{"formula": "intermetallic Ta2Pt", "sg": "I4/mcm", "xc": "EAM (force field)", "conventional cell volume (12 atoms) [Å³]": 213.5}
{"formula": "ZnO", "sg": "Pnma", "xc": "DFT-PBEsol", "volume of the conventional unit cell [Å³]": 193.0, "number of atoms in the cell": 16}
{"formula": "rhenium cobalt boride Re2CoB2", "sg": "P4/mbm", "xc": "SevenNet-0 (machine-learned potential)", "volume of the conventional unit cell (Z = 2) [Å³]": 101.9, "volume per atom [Å³]": 10.19}
{"formula": "Rb2Mg5Ga3", "sg": "I4/mmm", "xc": "DFT (r2SCAN)", "volume of the conventional unit cell (20 atoms) [Å³]": 550.8}
{"formula": "Nb2Pd4InGa", "sg": "Pmmm", "xc": "DFT (r2SCAN)", "cell volume [Å³]": 128.2, "number of atoms in the cell": 8}
{"formula": "ytterbium scandium niobium oxide Yb2ScNbO6", "sg": "Fm-3m", "xc": "DFT (r2SCAN)", "volume of the unit cell (Z = 4) [Å³]": 512.4}
{"formula": "cobalt nickel silicide Co3NiSi8", "sg": "C2/m", "xc": "DFT-PBE", "unit-cell volume [Å³]": 309.4, "number of atoms in the cell": 24, "volume per atom [Å³]": 12.89}
{"formula": "vacancy-ordered double perovskite Cs2PtBr6", "sg": "Fm-3m", "xc": "DFT (r2SCAN)", "volume of the unit cell (36 atoms) [Å³]": 1261}
{"formula": "Sb", "sg": "P4/mmm", "xc": "DFT (r2SCAN)", "cell volume [Å³]": 29.42, "number of atoms in the cell": 1, "volume per atom [Å³]": 29.42}
{"formula": "vacancy-ordered double perovskite cesium palladium(IV) bromide", "sg": "Fm-3m", "xc": "r2SCAN+rVV10", "volume of the unit cell (36 atoms) [Å³]": 1178}
{"formula": "AlB2-type hafnium diboride", "sg": "P6/mmm", "xc": "SCAN", "conventional cell volume [Å³]": 29.21, "number of formula units Z": 1}
{"formula": "C10H4Br2N4S4", "sg": "P21/c", "xc": "rVV10", "unit cell volume (Z = 2) [Å³]": 717.4}
{"formula": "rhodium aluminum germanide Rh4Al3Ge", "sg": "Im-3m", "xc": "DFT (r2SCAN)", "cell volume (Z = 2) [Å³]": 214.1}
{"formula": "intermetallic Rh4Pt", "sg": "R-3m", "xc": "PET-OMat-S (machine-learned potential)", "cell volume V (hexagonal axes) [Å³]": 215.5, "number of formula units Z": 3}
{"formula": "LaMg2Ag4", "sg": "I4/mmm", "xc": "vdW-DF2", "unit-cell volume (14 atoms) [Å³]": 321.7, "volume per atom [Å³]": 22.98}
{"formula": "rubidium zinc cobalt hydride RbZnCoH6", "sg": "P312", "xc": "DFT (LDA)", "cell volume (Z = 1) [Å³]": 95.50}